[r2SCAN] NaSc₂FeO₆ [R3̄]: unit cell volume (hexagonal axes, 30 atoms) = 343.0 Å³
[r2SCAN] CoPdNi₄ [F4̄3m]: volume of the unit cell (Z = 4) = 279.8 Å³
[r2SCAN] W₄Ir₅Zn [P4/mmm]: unit-cell volume (10 atoms) = 146.5 Å³, volume per atom = 14.65 Å³
[r2SCAN+rVV10] titanium tetrafluoride [P4̄2₁m]: volume of the conventional unit cell = 122.0 Å³, number of formula units Z = 2
[r2SCAN] V2Fe3Ru3 [R3m]: unit cell volume (hexagonal axes, 24 atoms) = 310.8 Å³
[PBE] monoclinic KNH2 [P21/m]: unit cell volume = 112.4 Å³, number of formula units Z = 2
[r2SCAN] FeGe2S5 [C2221]: unit-cell volume (32 atoms) = 715.8 Å³
[r2SCAN+D3(BJ)] C₁₄H₂₄Ge₂ [C2/m]: volume of the unit cell (80 atoms) = 780.1 Å³